Formula  Space group  Functional  Result
CdHgSe2  P3m1  Stillinger-Weber (force field)  unit cell volume 111.6 Å³; number of formula units Z 1
Pd2Sn3Bi  R3m  r²SCAN  unit cell volume (hexagonal axes) 426.8 Å³; number of formula units Z 3